[r2SCAN] O7 Ra1 U2 [I41/amd]: CBM effective mass = 15.00 m_0
[r2SCAN] Lu1 O9 Ta3 [P21/m]: CBM effective mass = 1.30 m_0
[r²SCAN+rVV10] C12H10Dy2O16 [P-1]: CBM effective mass = 6.50 m_0
[r²SCAN+U+rVV10] Mg3VI8 [R-3m]: CBM effective mass = 2.00 m_0
[HSE06] Sc2 Se2 Te1 [Immm]: CBM effective mass = 0.52 m_0
[r2SCAN] Co1 Ge2 Ir1 V2 [Pm]: CBM effective mass = 0.50 m_0
[r2SCAN] F4 Pb1 Pd1 [I4/mcm]: CBM effective mass = 1.40 m_0
[r2SCAN] Al1 Cr3 [Fm-3m]: CBM effective mass = 1.20 m_0